Simulation summary

Task: estimate the DFT-r2SCAN result for SrAlGeF (space group P4/nmm) (at 600 K) (remark: metallic, and in good metals electrons carry most of the heat; the lattice part leaves out scattering by electrons, so may be too high).
Answer: lattice thermal conductivity 3.1 W/(m K), isotopically pure lattice thermal conductivity 3.1 W/(m K), lattice thermal conductivity in 100 nm grains 2.5 W/(m K), lattice thermal diffusivity 1.5 mm²/s, isochoric heat capacity 2.05 MJ/(m³ K) and heat capacity weighted anharmonic linewidth percent of frequency 3.4

Q: What does r2SCAN+U give for ZnFe(CO3)2 (space group No. 2) (300 K)?
A: The lattice thermal conductivity is 5.5 W/(m K), the isotopically pure lattice thermal conductivity is 5.5 W/(m K), the lattice thermal conductivity in 100 nm grains is 4.3 W/(m K), the lattice thermal diffusivity is 2.0 mm²/s, the isochoric heat capacity is 2.71 MJ/(m³ K) and the heat capacity weighted anharmonic linewidth percent of frequency is 2.0.

Task: estimate the r2SCAN+rVV10 result for Ca2TeSe (space group R-3m) (at 600 K).
Answer: lattice thermal conductivity 3.2 W/(m K), isotopically pure lattice thermal conductivity 3.3 W/(m K), lattice thermal conductivity in 100 nm grains 2.4 W/(m K), lattice thermal diffusivity 2.3 mm²/s, isochoric heat capacity 1.42 MJ/(m³ K) and heat capacity weighted anharmonic linewidth percent of frequency 3.0

Task: estimate the DFT-r2SCAN result for orthorhombic perovskite NaOsO3 (300 K).
Answer: lattice thermal conductivity (a) 9.8 W/(m K), lattice thermal conductivity (b) 9.3 W/(m K) and lattice thermal conductivity (c) 9.5 W/(m K)

Q: What does DFT-r2SCAN give for Pr(SO4)(OH) (space group No. 14) (300 K)?
A: The lattice thermal conductivity is 2.3 W/(m K), the isotopically pure lattice thermal conductivity is 2.3 W/(m K), the lattice thermal conductivity in 100 nm grains is 1.9 W/(m K), the lattice thermal diffusivity is 1.0 mm²/s and the isochoric heat capacity is 2.23 MJ/(m³ K).

Task: estimate the r2SCAN+rVV10 result for bismuth indium sulfide (Bi2In4S9) (space group No. 11) (300 K).
Answer: lattice thermal conductivity 0.81 W/(m K), isotopically pure lattice thermal conductivity 0.82 W/(m K), lattice thermal conductivity in 100 nm grains 0.74 W/(m K), lattice thermal diffusivity 0.50 mm²/s, isochoric heat capacity 1.63 MJ/(m³ K) and heat capacity weighted anharmonic linewidth percent of frequency 4.9

Q: What does DFT-r2SCAN give for chalcopyrite-type BeSiP2 (600 K)?
A: The lattice thermal conductivity (a) is 50 W/(m K), the lattice thermal conductivity (b) is 50 W/(m K) and the lattice thermal conductivity (c) is 54 W/(m K).

Q: What does r2SCAN+rVV10 give for Au2InTe3 (space group Cc) (at 300 K) (remark: metallic, and in good metals electrons carry most of the heat; the lattice part leaves out scattering by electrons, so may be too high)?
A: The lattice thermal conductivity (a) is 0.95 W/(m K), the lattice thermal conductivity (b) is 0.83 W/(m K) and the lattice thermal conductivity (c) is 0.92 W/(m K).

Task: estimate the DFT-r2SCAN result for strontium copper platinum oxide (Sr3CuPtO6) (space group No. 15) (600 K).
Answer: lattice thermal conductivity 2.7 W/(m K), isotopically pure lattice thermal conductivity 2.7 W/(m K), lattice thermal conductivity in 100 nm grains 2.3 W/(m K), lattice thermal diffusivity 0.94 mm²/s, isochoric heat capacity 2.84 MJ/(m³ K) and heat capacity weighted anharmonic linewidth percent of frequency 3.7

Task: estimate the DFT-r2SCAN result for YAl2N3 (space group Cmc21) (at 600 K).
Answer: lattice thermal conductivity (a) 7.4 W/(m K), lattice thermal conductivity (b) 8.3 W/(m K) and lattice thermal conductivity (c) 10 W/(m K)

Q: What does DFT-r2SCAN give for gamma-bismuth triborate (600 K)?
A: The lattice thermal conductivity is 2.8 W/(m K), the isotopically pure lattice thermal conductivity is 2.8 W/(m K), the lattice thermal conductivity in 100 nm grains is 2.5 W/(m K), the lattice thermal diffusivity is 0.76 mm²/s, the isochoric heat capacity is 3.72 MJ/(m³ K) and the heat capacity weighted anharmonic linewidth percent of frequency is 3.1.

Q: What does DFT-r2SCAN give for barium terbium oxide (BaTb2O4) (space group No. 62) (600 K)?
A: The lattice thermal conductivity is 2.8 W/(m K), the isotopically pure lattice thermal conductivity is 2.8 W/(m K), the lattice thermal conductivity in 100 nm grains is 2.3 W/(m K), the lattice thermal diffusivity is 1.1 mm²/s, the isochoric heat capacity is 2.52 MJ/(m³ K) and the heat capacity weighted anharmonic linewidth percent of frequency is 5.5.

Task: estimate the r2SCAN+U result for cadmium vanadium oxide (CdVO3) (space group No. 62) (600 K).
Answer: lattice thermal conductivity 1.9 W/(m K), isotopically pure lattice thermal conductivity 1.9 W/(m K), lattice thermal conductivity in 100 nm grains 1.6 W/(m K), lattice thermal diffusivity 0.68 mm²/s, isochoric heat capacity 2.85 MJ/(m³ K) and heat capacity weighted anharmonic linewidth percent of frequency 5.9

Q: What does r2SCAN+U give for Sr2NiMoO6 (space group I4/m) (at 300 K)?
A: The lattice thermal conductivity is 2.6 W/(m K), the isotopically pure lattice thermal conductivity is 2.6 W/(m K), the lattice thermal conductivity in 100 nm grains is 2.4 W/(m K), the lattice thermal diffusivity is 0.95 mm²/s, the isochoric heat capacity is 2.71 MJ/(m³ K) and the heat capacity weighted anharmonic linewidth percent of frequency is 3.5.

Q: What does r2SCAN+U give for Mg6ZnCoO8 (space group P4/mmm) (at 600 K)?
A: The lattice thermal conductivity (a) is 12 W/(m K), the lattice thermal conductivity (b) is 12 W/(m K) and the lattice thermal conductivity (c) is 9.7 W/(m K).

Q: What does r2SCAN+rVV10 give for CsSnS3 (space group P-1) (at 300 K)?
A: The lattice thermal conductivity is 1.2 W/(m K), the isotopically pure lattice thermal conductivity is 1.2 W/(m K), the lattice thermal conductivity in 100 nm grains is 0.93 W/(m K), the lattice thermal diffusivity is 0.94 mm²/s, the isochoric heat capacity is 1.27 MJ/(m³ K) and the heat capacity weighted anharmonic linewidth percent of frequency is 3.7.

Task: estimate the DFT-r2SCAN result for barium calcium magnesium silicide (BaCaMg2Si2) (space group No. 164) (300 K) (remark: metallic, and in good metals electrons carry most of the heat; the lattice part leaves out scattering by electrons, so may be too high).
Answer: lattice thermal conductivity 1.8 W/(m K), isotopically pure lattice thermal conductivity 1.8 W/(m K), lattice thermal conductivity in 100 nm grains 1.4 W/(m K), lattice thermal diffusivity 1.2 mm²/s, isochoric heat capacity 1.47 MJ/(m³ K) and heat capacity weighted anharmonic linewidth percent of frequency 5.0

Q: What does DFT-r2SCAN give for Ba2HfO2S2 (space group I4/mmm) (at 300 K)?
A: The lattice thermal conductivity is 3.1 W/(m K), the isotopically pure lattice thermal conductivity is 3.1 W/(m K), the lattice thermal conductivity in 100 nm grains is 2.5 W/(m K), the lattice thermal diffusivity is 1.7 mm²/s, the isochoric heat capacity is 1.78 MJ/(m³ K) and the heat capacity weighted anharmonic linewidth percent of frequency is 3.2.

Task: estimate the DFT-r2SCAN result for Er2SiO4S (space group No. 64) (300 K).
Answer: lattice thermal conductivity (a) 3.5 W/(m K), lattice thermal conductivity (b) 3.0 W/(m K) and lattice thermal conductivity (c) 3.8 W/(m K)

Q: What does DFT-r2SCAN give for the Ti-W compound TiW3 (space group No. 225) (600 K) (remark: metallic, and in good metals electrons carry most of the heat; by r2SCAN, their part is 97 W/(m K) at 300 K; the lattice part leaves out scattering by electrons, so may be too high)?
A: The lattice thermal conductivity is 32 W/(m K), the isotopically pure lattice thermal conductivity is 32 W/(m K), the lattice thermal conductivity in 100 nm grains is 17 W/(m K), the lattice thermal diffusivity is 12 mm²/s, the isochoric heat capacity is 2.58 MJ/(m³ K) and the heat capacity weighted anharmonic linewidth percent of frequency is 0.35.

Task: estimate the r2SCAN+rVV10 result for Sr3Ga2Sb4 (space group C2/c) (at 600 K).
Answer: lattice thermal conductivity (a) 0.74 W/(m K), lattice thermal conductivity (b) 0.82 W/(m K) and lattice thermal conductivity (c) 0.59 W/(m K)

Q: What does DFT-r2SCAN give for YNbRh2Bi2 (space group Pmn21) (at 300 K)?
A: The lattice thermal conductivity (a) is 6.4 W/(m K), the lattice thermal conductivity (b) is 5.0 W/(m K) and the lattice thermal conductivity (c) is 6.4 W/(m K).

Q: What does DFT-r2SCAN give for A15 V3Au (space group No. 223) (300 K) (remark: metallic, and in good metals electrons carry most of the heat; the lattice part leaves out scattering by electrons, so may be too high)?
A: The lattice thermal conductivity is 26 W/(m K), the isotopically pure lattice thermal conductivity is 26 W/(m K), the lattice thermal conductivity in 100 nm grains is 15 W/(m K), the lattice thermal diffusivity is 9.8 mm²/s, the isochoric heat capacity is 2.65 MJ/(m³ K) and the heat capacity weighted anharmonic linewidth percent of frequency is 0.26.

Q: What does r2SCAN+rVV10 give for NiPdS4 (space group C2/c) (at 300 K)?
A: The lattice thermal conductivity (a) is 8.5 W/(m K), the lattice thermal conductivity (b) is 1.1 W/(m K) and the lattice thermal conductivity (c) is 7.3 W/(m K).

Q: What does DFT-r2SCAN give for MnSc2Se2S2 (space group No. 8) (300 K)?
A: The lattice thermal conductivity (a) is 1.9 W/(m K), the lattice thermal conductivity (b) is 3.7 W/(m K) and the lattice thermal conductivity (c) is 2.2 W/(m K).

Q: What does DFT-r2SCAN give for zinc manganese sulfide (Zn3MnS4) (space group No. 156) (300 K)?
A: The lattice thermal conductivity is 21 W/(m K), the isotopically pure lattice thermal conductivity is 22 W/(m K), the lattice thermal conductivity in 100 nm grains is 7.8 W/(m K), the lattice thermal diffusivity is 11 mm²/s, the isochoric heat capacity is 1.87 MJ/(m³ K) and the heat capacity weighted anharmonic linewidth percent of frequency is 1.7.

Q: What does DFT-r2SCAN give for Ba3In(BO3)3 (space group No. 148) (600 K)?
A: The lattice thermal conductivity (a) is 1.3 W/(m K), the lattice thermal conductivity (b) is 1.3 W/(m K) and the lattice thermal conductivity (c) is 1.7 W/(m K).

Q: What does r2SCAN+rVV10 give for barium strontium calcium telluride (BaSr2CaTe4) (space group No. 10) (600 K)?
A: The lattice thermal conductivity (a) is 2.1 W/(m K), the lattice thermal conductivity (b) is 2.3 W/(m K) and the lattice thermal conductivity (c) is 2.2 W/(m K).

Task: estimate the r2SCAN+rVV10 result for Ba4Te3Se (space group No. 65) (600 K).
Answer: lattice thermal conductivity 2.2 W/(m K), isotopically pure lattice thermal conductivity 2.2 W/(m K), lattice thermal conductivity in 100 nm grains 1.7 W/(m K), lattice thermal diffusivity 2.2 mm²/s, isochoric heat capacity 1.00 MJ/(m³ K) and heat capacity weighted anharmonic linewidth percent of frequency 3.2

Task: estimate the DFT-r2SCAN result for Ba3Y2Cu2PtO10 (space group C2/m) (at 300 K).
Answer: lattice thermal conductivity 3.7 W/(m K), isotopically pure lattice thermal conductivity 3.7 W/(m K), lattice thermal conductivity in 100 nm grains 2.7 W/(m K), lattice thermal diffusivity 1.5 mm²/s, isochoric heat capacity 2.39 MJ/(m³ K) and heat capacity weighted anharmonic linewidth percent of frequency 2.1

Task: estimate the DFT-r2SCAN result for hafnium zirconium oxide (Hf7ZrO16) (space group No. 2) (300 K).
Answer: lattice thermal conductivity (a) 9.7 W/(m K), lattice thermal conductivity (b) 10 W/(m K) and lattice thermal conductivity (c) 9.1 W/(m K)

Task: estimate the r2SCAN+U result for MnAlO(PO4) (space group No. 14) (300 K).
Answer: lattice thermal conductivity (a) 4.3 W/(m K), lattice thermal conductivity (b) 5.0 W/(m K) and lattice thermal conductivity (c) 6.0 W/(m K)